According to HSE06, ordered AgGaTe0.5S1.5 (C2) has an E_mix (ref. AgGaS2 and AgGaTe2, both I-42d) of 26.03 meV per atom.